First-principles data

| crystal | space group | case | functional | remark | result |
|---|---|---|---|---|---|
| melt-quenched amorphous La40O60 (at.%) | - | - | r2SCAN+rVV10 | a learned potential made the glass; this method failed its lab check; its conductivities tend to be low | Allen–Feldman κ at 100 K 0.454 W/m·K; Allen–Feldman κ at 150 K 0.580 W/m·K; Allen–Feldman κ at 200 K 0.655 W/m·K; Allen–Feldman κ at 250 K 0.702 W/m·K; Allen–Feldman κ at 400 K 0.765 W/m·K; Allen–Feldman κ at 500 K 0.782 W/m·K |
| LiBaYCl6 | P-31c, #163 | - | r2SCAN + spin-orbit coupling | - | spin splitting ΔEVB 0.00 meV; valence-band linear Rashba/Dresselhaus spin-splitting coefficient 0.00 eV Å; conduction band spin-splitting energy 0.00 meV; linear spin-splitting coefficient of the conduction band 0.00 eV Å |
| La6AgIn3 | P2_1/m, #11 | - | r2SCAN | - | N(EF) 0.87 per eV per atom |
| ScRuIn2 | Cmcm, #63 | - | r2SCAN | - | heat of formation -0.38 eV atom⁻¹ |
| ordered Na0.25Li0.75NO3 | R32, #155 | - | HSE06 | - | theoretical E_gap 4.92 eV |
| MgMo2O7 | P2_1/c, #14 | (001) slab, top layer O, then a half-occupied layer of O and Mo, from the bulk band edges | HSE06 | - | surface EA 4.91 eV |
| ScCo2Pt | P4mm, #99 | - | r2SCAN | the magnetic order is undecided | highest magnetic moment on any atom 1.96 μB; Js 0.70 T; magnitude of the spin polarisation P at the Fermi energy 43 %; energy change from FM to the most stable non-FM ordering 0.0 meV per magnetic atom |
| ThNi2(10-10) (P6/mmm)/Cu2CdSnTe4(001) (I-42m) stack | - | - | r2SCAN+rVV10 with HSE06 band edges | this method failed a lab check: a barrier's change between two metals on one substrate | Ec − EF at the interface 0.35 eV; EF − Ev at the interface 0.17 eV |